Ti3Ba2O8 in No. 12, (100) surface, Ba-terminated, with O beneath
functional: r²SCAN
surface relaxation Δz of the outer Ba atoms (relative to the slab center, outward positive): -0.26 Å

Co6Ca2P5 in No. 139, (103) surface, terminated by a half layer of P, with P and Co beneath
functional: r²SCAN
surface relaxation Δz of the outer P atoms (relative to the slab center, outward positive): -0.29 Å

MoRuP in Pnma, (210) surface, ending in P over Mo
functional: r²SCAN
surface relaxation Δz of the outer P atoms (relative to the slab center, outward positive): -0.12 Å

Zn2Te3O8 in No. 15, (001) surface, O-terminated, with Te beneath
functional: r²SCAN
surface relaxation Δz of the outer O atoms (relative to the slab center, outward positive): 0.01 Å

GaTh2 in No. 140, (211) surface, Ga-terminated, with Th beneath
functional: r²SCAN
surface relaxation Δz of the outer Ga atoms (relative to the slab center, outward positive): -0.14 Å

YIn(BO3)2 in R-3, (01-12) surface, ending in half a plane of O over half a plane of B2O2, half a plane of O and YIn
functional: r²SCAN
surface relaxation Δz of the outer O atoms (relative to the slab center, outward positive): -1.91 Å

Co3YBa4O12 in No. 12, (100) surface, O-terminated, with Ba beneath
functional: r²SCAN
surface relaxation Δz of the outer O atoms (relative to the slab center, outward positive): -0.11 Å

chromium niobate in No. 12, (110) surface, O-terminated, with O and Cr beneath
functional: r²SCAN+U
surface relaxation Δz of the outer O atoms (relative to the slab center, outward positive): -0.07 Å

Pd5Sc6Ge in No. 71, (100) surface, Pd5Sc6Ge-terminated, with Pd5Sc6Ge beneath
functional: r²SCAN
surface relaxation Δz of the outer Sc atoms (relative to the slab center, outward positive): 0.01 Å
surface relaxation Δz of the outer Pd atoms (relative to the slab center, outward positive): -0.27 Å
surface relaxation Δz of the outer Ge atoms (relative to the slab center, outward positive): 0.22 Å

LaCuZr2N4 in Cmcm, (001) surface, ending in half a plane of LaCuN over N
functional: r²SCAN
surface relaxation Δz of the outer Cu atoms (relative to the slab center, outward positive): 0.01 Å
surface relaxation Δz of the outer N atoms (relative to the slab center, outward positive): -0.03 Å
surface relaxation Δz of the outer La atoms (relative to the slab center, outward positive): -0.31 Å

rhenium dioxide trifluoride in No. 14, (100) surface, F-terminated, with O beneath
functional: r²SCAN+rVV10
surface relaxation Δz of the outer F atoms (relative to the slab center, outward positive): 0.01 Å

BaCu4As2 in R-3m, (10-11) surface, ending in Cu over As
functional: r²SCAN
surface relaxation Δz of the outer Cu atoms (relative to the slab center, outward positive): -0.11 Å

MgZrZn3 in Cmcm, (010) surface, ending in Mg over Zn
functional: r²SCAN
surface relaxation Δz of the outer Mg atoms (relative to the slab center, outward positive): -0.06 Å

olivine-type magnesium thioaluminate, (100) surface, Mg-terminated, with 2 S beneath
functional: r²SCAN
surface relaxation Δz of the outer Mg atoms (relative to the slab center, outward positive): -1.38 Å

BaGeF6 in R-3, (10-10) surface, ending in F over F and F
functional: r²SCAN
surface relaxation Δz of the outer F atoms (relative to the slab center, outward positive): -0.06 Å

B2 W0.5Mo0.5 in No. 221, (100) surface, terminated by a half layer of Mo, with W beneath
functional: r²SCAN
surface relaxation Δz of the outer Mo atoms (relative to the slab center, outward positive): -0.25 Å

KSbS2 in No. 15, (010) surface, K-terminated, with Sb beneath
functional: r²SCAN+rVV10
surface relaxation Δz of the outer K atoms (relative to the slab center, outward positive): -0.01 Å

UReC2 in Pnma, (111) surface, ending in C (out of UC) over U, Re, C, Re, U (out of UC) and 4 C
functional: r²SCAN
surface relaxation Δz of the outer C atoms (relative to the slab center, outward positive): -0.17 Å

Heusler SnCrRu2, (110) surface, SnCrRu2-terminated, with SnCrRu2 beneath
functional: r²SCAN
surface relaxation Δz of the outer Ru atoms (relative to the slab center, outward positive): -0.13 Å
surface relaxation Δz of the outer Cr atoms (relative to the slab center, outward positive): -0.10 Å
surface relaxation Δz of the outer Sn atoms (relative to the slab center, outward positive): 0.25 Å

AlTl2F5 in No. 63, (100) surface, terminated by a half layer of Tl, with F beneath
functional: r²SCAN
surface relaxation Δz of the outer Tl atoms (relative to the slab center, outward positive): -0.12 Å

PbPdCa in No. 189, (10-10) surface, Ca-terminated, with Pd beneath
functional: r²SCAN
surface relaxation Δz of the outer Ca atoms (relative to the slab center, outward positive): -0.16 Å

Cu2ZrP2 in No. 164, (0001) surface, Cu-terminated, with P beneath
functional: r²SCAN
surface relaxation Δz of the outer Cu atoms (relative to the slab center, outward positive): -0.36 Å

Al5Mn3 in No. 139, (101) surface, terminated by a half layer of Mn, with Al beneath
functional: r²SCAN
surface relaxation Δz of the outer Mn atoms (relative to the slab center, outward positive): -0.19 Å

Al5Ir6Mn in No. 65, (001) surface, terminated by a half layer of MnAl2, with 3 Ir beneath
functional: r²SCAN
surface relaxation Δz of the outer Mn atoms (relative to the slab center, outward positive): 0.00 Å
surface relaxation Δz of the outer Al atoms (relative to the slab center, outward positive): -0.24 Å

hexavanadium tridecaoxide in No. 12, (001) surface, terminated by 2 O, with O beneath
functional: r²SCAN
surface relaxation Δz of the outer O atoms (relative to the slab center, outward positive): 0.00 Å

scheelite-type CaMoO4 in I41/a, (101) surface, ending in CaO over O
functional: r²SCAN
surface relaxation Δz of the outer O atoms (relative to the slab center, outward positive): 0.17 Å
surface relaxation Δz of the outer Ca atoms (relative to the slab center, outward positive): -0.31 Å

Ga4V2Hf in No. 139, (100) surface, terminated by 2 Ga, with HfV2 beneath
functional: r²SCAN
surface relaxation Δz of the outer Ga atoms (relative to the slab center, outward positive): -0.01 Å

Au3F8 in No. 14, (010) surface, F-terminated, with Au beneath
functional: r²SCAN+rVV10
surface relaxation Δz of the outer F atoms (relative to the slab center, outward positive): 0.07 Å

CsCl-type RhTi, (111) surface, terminated by a half layer of Rh, with Ti beneath
functional: r²SCAN
surface relaxation Δz of the outer Rh atoms (relative to the slab center, outward positive): -0.40 Å

Gd3YO6 in R-3, (14-50) surface, ending in O (out of GdO) over O, Gd (out of GdO) and Gd4Y2O8
functional: r²SCAN
surface relaxation Δz of the outer O atoms (relative to the slab center, outward positive): -0.06 Å

face-centered cubic rhodium, (110) surface, Rh-terminated, with Rh beneath
functional: r²SCAN
surface relaxation Δz of the outer Rh atoms (relative to the slab center, outward positive): -0.12 Å

beta-magnesium orthosilicate, (120) surface, terminated by 2 O (out of Mg4O8), with Si, Mg4O6 (out of Mg4O8) and Si beneath
functional: r²SCAN
surface relaxation Δz of the outer O atoms (relative to the slab center, outward positive): -0.27 Å